Computed values

* Ga2RhRuY (No. 119): r²SCAN per-atom electron population of the occupied Y(4d) states 1.7, barycentre of the filled part of the Y 4d band referenced to the Fermi energy -2.59 eV, per-atom electron population of the occupied Ru(4d) states 7.5, barycentre of the filled part of the Ru 4d band referenced to the Fermi energy -1.92 eV, per-atom electron population of the occupied Rh(4d) states 8.4, barycentre of the filled part of the Rh 4d band referenced to the Fermi energy -2.43 eV
* Sn3InLa12 (No. 123): r²SCAN per-atom electron population of the occupied La(5d) states 2.3, barycentre of the filled part of the La 5d band referenced to the Fermi energy -1.18 eV, per-atom electron population of the occupied La(4f) states 0.1, barycentre of the filled part of the La 4f band referenced to the Fermi energy -0.86 eV, per-atom electron population of the occupied In(5s) states 1.2, barycentre of the filled part of the In 5s band referenced to the Fermi energy -5.19 eV
* Ca2CuAu4Si3 (P-4m2): r²SCAN per-atom electron population of the occupied Cu(3d) states 9.8, barycentre of the filled part of the Cu 3d band referenced to the Fermi energy -2.64 eV, per-atom electron population of the occupied Au(5d) states 9.6, barycentre of the filled part of the Au 5d band referenced to the Fermi energy -5.62 eV, per-atom electron population of the occupied Si(3p) states 3.4, barycentre of the filled part of the Si 3p band referenced to the Fermi energy -3.56 eV
* Al5GaAg (No. 123): r²SCAN per-atom electron population of the occupied Al(3p) states 2.1, barycentre of the filled part of the Al 3p band referenced to the Fermi energy -4.16 eV
* Al2InMg8 (No. 44): r²SCAN per-atom electron population of the occupied In(5s) states 1.7, barycentre of the filled part of the In 5s band referenced to the Fermi energy -5.98 eV, per-atom electron population of the occupied In(5p) states 3.9, barycentre of the filled part of the In 5p band referenced to the Fermi energy -2.47 eV, per-atom electron population of the occupied Al(3p) states 3.7, barycentre of the filled part of the Al 3p band referenced to the Fermi energy -2.45 eV
* Y2S (No. 164): r2SCAN+rVV10 per-atom electron population of the occupied Y(4d) states 2.1, barycentre of the filled part of the Y 4d band referenced to the Fermi energy -2.39 eV, per-atom electron population of the occupied S(3p) states 4.6, barycentre of the filled part of the S 3p band referenced to the Fermi energy -5.46 eV
* PbMnCl5 (C2/c): r2SCAN+U+rVV10 per-atom electron population of the occupied Pb(6s) states 2.0, occupied Pb 6s band center relative to the valence band maximum -6.06 eV, per-atom electron population of the occupied Pb(6p) states 1.2, per-atom electron population of the occupied Mn(3d) states 5.1, occupied Mn 3d band center relative to the valence band maximum -3.62 eV, per-atom electron population of the occupied Cl(3p) states 5.5
* GaAu4Sc5 (No. 123): r²SCAN per-atom electron population of the occupied Sc(3d) states 1.9, barycentre of the filled part of the Sc 3d band referenced to the Fermi energy -2.37 eV, per-atom electron population of the occupied Au(5d) states 9.6, barycentre of the filled part of the Au 5d band referenced to the Fermi energy -5.23 eV, per-atom electron population of the occupied Ga(4s) states 1.3, barycentre of the filled part of the Ga 4s band referenced to the Fermi energy -6.64 eV
* Ba4PI3 (Cmmm): r2SCAN+rVV10 per-atom electron population of the occupied Ba(5p) states 6.0, barycentre of the filled part of the Ba 5p band referenced to the Fermi energy -14.81 eV, per-atom electron population of the occupied P(3p) states 4.9, barycentre of the filled part of the P 3p band referenced to the Fermi energy -2.24 eV, per-atom electron population of the occupied I(5p) states 5.7, barycentre of the filled part of the I 5p band referenced to the Fermi energy -5.52 eV
* Ga5Cu3Y2 (No. 72): r²SCAN per-atom electron population of the occupied Y(4d) states 2.1, barycentre of the filled part of the Y 4d band referenced to the Fermi energy -2.35 eV, per-atom electron population of the occupied Cu(3d) states 9.7, barycentre of the filled part of the Cu 3d band referenced to the Fermi energy -3.55 eV, per-atom electron population of the occupied Ga(4s) states 1.1, barycentre of the filled part of the Ga 4s band referenced to the Fermi energy -6.76 eV
* MoBa3N3 (No. 176): r2SCAN+rVV10 per-atom electron population of the occupied Ba(5p) states 6.0, barycentre of the filled part of the Ba 5p band referenced to the Fermi energy -13.91 eV, per-atom electron population of the occupied Mo(4d) states 4.3, barycentre of the filled part of the Mo 4d band referenced to the Fermi energy -3.95 eV, per-atom electron population of the occupied N(2p) states 4.3, barycentre of the filled part of the N 2p band referenced to the Fermi energy -3.54 eV
* SrCa2LaCu (P4/mmm): r²SCAN per-atom electron population of the occupied La(5d) states 2.8, barycentre of the filled part of the La 5d band referenced to the Fermi energy -1.12 eV, per-atom electron population of the occupied La(4f) states 0.1, barycentre of the filled part of the La 4f band referenced to the Fermi energy -1.35 eV, per-atom electron population of the occupied Cu(3d) states 9.7, barycentre of the filled part of the Cu 3d band referenced to the Fermi energy -3.54 eV